Calculated properties

When Y3FePd12 (P4/mmm) is calculated with r2SCAN, the E_hull is 19 meV per atom, the crystal binding energy relative to isolated atoms is 4.82 eV per atom, the DOS(E_F) is 0.49 per eV per atom, the γ_band is 18.4 mJ/(mol K²) and the crystallographic density D_x is 10.07 g/cm^3.